Within rigid-ion Morse (force field), orthorhombic BaSrZr2O6 in Amm2 (remark: doubtful) is found to have a unit cell volume of 291.6 Å³, a number of atoms in the cell of 20 and a volume per atom of 14.58 Å³. Within DFT-r2SCAN, orthorhombic Mn4FeCo3 in Immm is found to have a unit cell volume (16 atoms) of 193.4 Å³.